Calculated properties

At the r²SCAN level, olivine-type NaEuGeO₄ shows an electron density of states mass of 11 m_e, an effective density of conduction states at 300 K of 9.3e+20 per cm³, a distance to the next conduction band of its spin of 0.00 eV, a distance to the conduction bottom of the other spin of 3.21 eV, a hole mass of 2.7 m_e and a hole density of states mass of 2.3 m_e. According to r²SCAN, Mn3Fe2 [P4132] has a density of 7.00 g/cm³, an energy above competing phases of 106 meV/atom, a cohesive energy of 3.70 eV/atom and a states at Fermi level of 0.83 per eV per atom. At the r²SCAN level, SrPtSn₂Si [I4mm] shows an interband ε2 (0.5 eV) of 51, an interband ε2 (0.75 eV) of 43, an interband ε2 (1 eV) of 39, an interband ε2 (1.25 eV) of 26, an interband ε2 (1.5 eV) of 17 and an interband ε2 (2 eV) of 18. According to r2SCAN with HSE06's shift, amorphous Si₀.₆₈P₀.₁₅Li₀.₀₉Zr₀.₀₈O₁.₉₄ (remark: a learned potential made the glass) has a calculated Tauc gap of 6.379 eV and a refractive index at 633 nm of 1.525.